Computed values

Calculations on Be2SnSiP4 (space group I-4) with r²SCAN yield an effective mass of conduction electrons within the a–b plane of 0.30 mₑ and an electron effective mass along c of 0.73 mₑ.
Calculations on Ba6As2PO (space group P21/c) with r²SCAN+rVV10 yield a N_5d(E_F) of Ba in states/(eV·Ba atom) of 0.38, a N_4s(E_F) of As in states/(eV·As atom) of 0.014, a N_4p(E_F) of As in states/(eV·As atom) of 0.11, a N_3p(E_F) of P in states/(eV·P atom) of 0.082 and a N_2p(E_F) of O in states/(eV·O atom) of 0.027.
With r²SCAN, we obtain for monoclinic Cu2GeS3 a maximum thickness-shear electromechanical coupling coefficient k² of 0.2 %, a maximum effective transverse piezoelectric coefficient e_31,f of 0.09 C/m2 and a max. energy harvesting FoM of 0.1 GPa.
Calculations on Rb3AgHg2Cl8 (space group P-3m1, #164) with r²SCAN+rVV10 shifted to the HSE06 gap yield a real part of the refractive index at 589 nm with the electric field perpendicular to c of 1.89 and a real part of the refractive index for E ∥ c at 589 nm of 1.94.
Calculations on AlGe (space group Cm, #8) with r²SCAN yield a closest Al–Ge contact distance of 2.48 angstrom.
With r²SCAN+D3(BJ), we obtain for thortveitite-type In2Ge2O7 (remark: doubtful) a directionally averaged hole effective mass (harmonic mean) of 1.409 mₑ.
Calculations on MnGa2Se4 (space group I-42m, #121) with r²SCAN yield an energy offset ΔE to the next same-spin valence band of 0.00 eV.
With r²SCAN+rVV10, we obtain for TaNi2(001) on top of Ba3P4(100) a shortest nearest-neighbor distance across the interface of 2.31 angstrom and an interface dipole of 1.81 eV.
With HSE, we obtain for the (11-20) face of RuCo2Ni (space group P-6m2, #187) (t_film = 5.1 Å) an electron work function of 4.22 eV.
Calculations on cubic BaF2 (space group Fm-3m, #225) (calculated at 300 K) with r²SCAN yield a median free path of the heat carriers of 50 nm, a median group velocity of heat-carrying phonons of 2.3 km s⁻¹ and a median relaxation time τ of the heat carriers of 17 ps.
Calculations on K3NaN4I2 (space group Cm, #8) with GGA-PBEsol yield a lowest zone-center optical phonon frequency (negative if imaginary) of 32.83 cm-1.
With HSE06 with spin–orbit coupling, we obtain for holes in NbSeCl3 (space group P2/c) a largest ratio of power factor to scattering time at 300 K of 4.7 ×10¹⁰ W/(m K² s), a largest ratio of power factor to scattering time at 600 K of 8.0 ×10¹⁰ W/(m K² s) and a largest ratio of power factor to scattering time at 900 K of 8.1 ×10¹⁰ W/(m K² s).
With r²SCAN, we obtain for Sc2VPt9 (space group P4/mmm, #123) a mean atoms-in-molecules (AIM) charge on Sc of 1.72 e, a mean atoms-in-molecules (AIM) charge on V of 1.43 e and a mean atoms-in-molecules (AIM) charge on Pt of -0.54 e.
With r²SCAN with spin–orbit coupling, we obtain for CB electrons in Ca3SiO5 (space group P6_3mc, #186) a Seebeck coefficient at 600 K and a carrier concentration of 1e+18 cm⁻³ of -494 uV/K, a Seebeck coefficient at 600 K and a carrier concentration of 1e+19 cm⁻³ of -298 uV/K and a Seebeck coefficient at 600 K and a carrier concentration of 1e+20 cm⁻³ of -126 uV/K.
Calculations on glassy (Ta0.56Nb0.44)2O5 with r²SCAN+rVV10 (remark: a learned potential made the glass) yield a c_v (harmonic, 500 K) of 0.421 kJ/(kg K) and a c_v (harmonic, 600 K) of 0.437 kJ/(kg K).
With r²SCAN+rVV10, we obtain for EuOI (space group P4/nmm, #129) an imaginary dielectric function ε_2 (interband only) at 3 eV of 0.44 and an imaginary dielectric function ε_2 (interband only) at 5 eV of 2.0.